According to DFT (r2SCAN), the (0001) surface of Hf2SnC MAX phase (P63/mmc) (remark: on the Hf side of (0001), with the saddle 0.65 eV below the gas) has a ΔE‡_diss from H2O(g) (r²SCAN) of 0.00 eV.